InZr3Se4 (space group Pm-3m) was studied in DFT (PBEsol), where its compression modulus equals 99 GPa.
Within r2SCAN meta-GGA, Y3Cu2Ge4 (space group C2/m, #12) is found to have a compression modulus of 94 GPa.
SnGe4C (space group P3m1) was studied in PET-OMAD-S (machine-learned potential), where its compression modulus equals 69 GPa.
Sc2MgZr (space group P4/mmm) was studied in r2SCAN meta-GGA, where its compression modulus equals 60 GPa.
Within r2SCAN meta-GGA, Co2O(PO4) (space group P4122) is found to have a compression modulus of 175 GPa.
C12H9ClFNO3 (space group P-1) was studied in r2SCAN+rVV10, where its compression modulus equals 15 GPa.
CsBaSr2Mg7Al9N16 (space group P1, #1) was studied in r2SCAN meta-GGA, where its compression modulus equals 134 GPa.
Within r2SCAN meta-GGA, La2Y7 (space group P-31m, #162) is found to have a compression modulus of 34 GPa.